| Crystal | Space group | System | Method | Remark | Result |
|---|---|---|---|---|---|
| Ba6PtP2 | C2/m | - | r²SCAN+rVV10 | - | computed band gap with spin-orbit coupling 0.00 eV |
| MgRh₂Sc | P4/mmm | - | r²SCAN | - | interband ε2 (0.5 eV) 24; interband ε2 (0.75 eV) 53; interband ε2 (1 eV) 25; interband ε2 (1.25 eV) 15; interband ε2 (1.5 eV) 17; interband ε2 (2 eV) 17 |
| H₄HfMg | R-3m | - | r²SCAN | - | energy above competing phases 22 meV/atom |
| La₂O₆Se | C2/c | calculated at 600 K | r²SCAN | - | frequency below which heat is carried in 100 nm grains (50%) 71 cm-1; frequency below which heat is carried in 100 nm grains (90%) 323 cm-1 |
| HfNi₂Sc₃ | Fmm2 | - | HSE06 | - | density of states within about 0.2 eV of the Fermi level 1.028 states/eV per atom |
| CdPb₃S₆Sn₂ | P-1 | neutral Cd on the Sn site, simulation box of 36 atoms | AM05 | - | computed widest gap near the Fermi level 0.449 eV; computed gap between filled and empty levels 0.449 eV |
| Au₁₁Sr₃ | Immm | - | r²SCAN | - | absorption of a small sphere in water (400 to 700 nm) 28 μm²/μm³; absorption of a small sphere in water (700 to 1350 nm) 4.2 μm²/μm³ |
| CrRuTaTi | P4mm | - | r²SCAN | - | mean Bader charge (Ti) 1.24 e; mean Bader charge (Ta) 0.68 e; mean Bader charge (Cr) -0.49 e; mean Bader charge (Ru) -1.44 e |
| CuLaSTe | P2₁/c | Te-site N | HSE06 | - | transition level above valence band (0/-1) 0.01 eV; transition level below conduction band (0/-1) 1.05 eV |
| Rb2SrAs2O6 | C2/m | - | r²SCAN | - | formation energy -2.0 eV per atom |
| Al₃CoZr₂ | P6₃/mmc | - | r²SCAN | - | volume 17 Å³ per atom |
| C₈H₁₈N₂O₉ | P2/c | - | r²SCAN+rVV10 | - | field gradient Vzz (N) 2.62 ×10²¹ V/m²; field gradient's asymmetry (N) 0.27; quadrupole coupling size (N) 1.29 MHz; highest NQR line (N) 1.06 MHz |
| InAsS3 | Cmc21 | S on As's site | r²SCAN+rVV10 with HSE06 band edges | - | emission width at 300 K (electron capture at charge 0) 0.33 eV |
| CoNbTi | Cmcm | - | r²SCAN | - | reflectance (450 nm) 57 %; reflectance (550 nm) 60 %; reflectance (633 nm) 61 %; reflectance (650 nm) 61 % |
| ordered AgIn₀.₅Ga₀.₅ | R-3m | - | r²SCAN | - | reflectance (450 nm) 82 %; reflectance (550 nm) 81 %; reflectance (633 nm) 81 %; reflectance (650 nm) 80 % |
| film of tetragonal CuAl₂ (101) on rhombohedral NaRhO₂ (10-14) | - | - | r²SCAN+rVV10 with HSE06 band edges | this method failed a lab check: a barrier's change between two metals on one substrate | electron barrier 1.25 eV; hole barrier 2.00 eV |